First-principles data

1. Ca2PtGaN in P4/mmm: r2SCAN cell volume (5 atoms) 96.22 Å³
2. orthorhombic B3O3N in Pmc2_1, orthorhombic: r2SCAN cell volume 93.38 Å³, number of formula units Z 2
3. Heusler Ni2MnSn in Fm-3m, cubic: PBEsol cell volume 211.9 Å³, number of atoms in the cell 16
4. rhombohedral La2AlGaO6 in R-3, rhombohedral: SevenNet-0 (machine-learned potential) cell volume (hexagonal axes, 30 atoms) 349.8 Å³
5. monoclinic Gd2PdAl3 in P2_1/m, monoclinic: r2SCAN cell volume 252.6 Å³, number of atoms in the cell 12
6. orthorhombic Li2Si6O13 in Aem2, orthorhombic: r2SCAN+rVV10 cell volume 1052 Å³, number of atoms in the cell 84
7. gurimite (Ba3V2O8): r2SCAN cell volume (hexagonal axes, 39 atoms) 620.3 Å³
8. GaSb-I: PET-OMAD-S (machine-learned potential) cell volume (Z = 4) 228.1 Å³